First-principles data

| crystal | symmetry | theory | remark | result |
|---|---|---|---|---|
| orthorhombic Y2LuHf3Ir6 | Immm, No. 71 | rVV10+SOC | - | unit cell volume (Z = 2) 455.9 Å³ |
| rhombohedral ordered Sc0.5Al0.5N | R-3m, No. 166 | DFT (r2SCAN) | - | unit cell volume (hexagonal axes) 117.8 Å³; number of atoms in the cell 12 |
| tetragonal Sc2RuZn4 | P4/nmm, No. 129 | DFT (r2SCAN) | - | unit cell volume (Z = 2) 223.7 Å³; volume per atom 15.98 Å³ |
| SiCl2F3I | Cmce | HSE06+D3 | doubtful: it relaxed to a cell whose proportions differ from the given one's by over 8% | unit cell volume 1344 Å³; number of formula units Z 8; volume per atom 24.01 Å³ |
| hexagonal Na3Y3(BO3)4 | P63mc, No. 186 | r²SCAN+rVV10 | - | unit cell volume 594.4 Å³; number of atoms in the cell 44; volume per atom 13.51 Å³ |
| rhombohedral ordered Ga0.5Sc0.5N | R3m, No. 160 | CHGNet 0.3.0 (machine-learned potential) | - | unit cell volume (hexagonal axes, 12 atoms) 158.5 Å³; volume per atom 13.21 Å³ |
| orthorhombic Zn2HfZrN4 | Pmc21, No. 26 | DFT (r2SCAN) | - | unit cell volume 214.9 Å³; number of formula units Z 2 |
| hexagonal TiNiGe | P-6m2, No. 187 | r²SCAN+rVV10 | - | unit cell volume (3 atoms) 40.62 Å³ |
| cubic germanium monotelluride | - | DFT-LDA | - | unit cell volume (8 atoms) 201.8 Å³ |
| rhombohedral Cd4ZnTe5 | R3m, No. 160 | MACE-MPA-0+D3(BJ) (machine-learned potential) | - | unit cell volume (hexagonal axes) 1013 Å³; number of formula units Z 3 |
| tetragonal Gd2ReO5 | P4/n, No. 85 | DFT (r2SCAN) | - | unit cell volume (32 atoms) 420.2 Å³ |
| tetragonal La2RhZn7 | P-4m2, No. 115 | DFT (r2SCAN) | - | unit cell volume 190.9 Å³; number of formula units Z 1; volume per atom 19.09 Å³ |
| orthorhombic germanium monosulfide | Cmcm, No. 63 | r²SCAN+rVV10 | - | unit cell volume 160.4 Å³; number of formula units Z 4 |
| rhombohedral ordered YSc0.5In0.5N2 | R3m, No. 160 | DFT (PBEsol) | - | unit cell volume (hexagonal axes) 313.1 Å³; number of atoms in the cell 24; volume per atom 13.04 Å³ |
| RbGa2NbO6 | P6322 | r²SCAN+rVV10 | - | unit cell volume (20 atoms) 312.4 Å³; volume per atom 15.62 Å³ |
| orthorhombic TlAu2InTe4 | I222, No. 23 | DFT (r2SCAN) | - | unit cell volume (Z = 2) 537.9 Å³; volume per atom 33.62 Å³ |
| rhombohedral MgAl2HfO6 | R32, No. 155 | DFT (PBEsol) | - | unit cell volume (hexagonal axes) 283.2 Å³; number of atoms in the cell 30 |
| monoclinic ZrNbSi2 | Pm, No. 6 | MACE-MPA-0 (machine-learned potential) | - | unit cell volume 263.4 Å³; number of formula units Z 4 |
| YHfCu | Cmcm | DFT (r2SCAN) | - | unit cell volume (Z = 4) 256.6 Å³ |
| perovskite YGaO3 | Pnma | DFT (r2SCAN) | - | unit cell volume (20 atoms) 220.5 Å³; volume per atom 11.02 Å³ |
| triclinic MnGeF6 | P-1, No. 2 | DFT (r2SCAN) | - | unit cell volume 101.9 Å³; number of formula units Z 1; volume per atom 12.73 Å³ |
| rutile ferrous fluoride | P42/mnm, No. 136 | PBE+U | - | unit cell volume (6 atoms) 77.28 Å³ |
| alpha-tetrafluoromethane | C2/c, No. 15 | rev-vdW-DF2 | - | unit cell volume 249.7 Å³; number of formula units Z 4 |
| LaPd2BiAs | P4/nmm | DFT (r2SCAN) | - | unit cell volume (10 atoms) 223.0 Å³ |